{"compound": "orthorhombic RhCu5", "space_group": "No. 65", "method": "r2SCAN meta-GGA", "distance from Rh to its farthest first-shell neighbor [angstrom]": 2.589}